Computed values

Q: What does r²SCAN+rVV10 give for Ti6NiAl [Pm-3] ((001) in-plane biaxial strain of -0.5%)?
A: The electronic DOS in a window of about ±0.2 eV centered on the Fermi energy is 1.250 states/eV per atom, the strain-induced change in total energy is 0.565 meV per atom and the average in-plane stress (tensile positive) is -1.119 GPa.